Simulation summary

## Ca4Ni5P5 (calcium nickel phosphide) [Cmcm]
DFT-r2SCAN results
volume: 16.2 Å³ per atom

## Cr2MnGe [Ama2]
DFT-r2SCAN results
volume: 13.6 Å³ per atom

## MnPd6Bi [P4/mmm]
DFT-r2SCAN results
volume: 16.0 Å³ per atom

## Nb-Ag compound Nb2Ag [Cmmm]
DFT-PBEsol results
volume: 17.2 Å³ per atom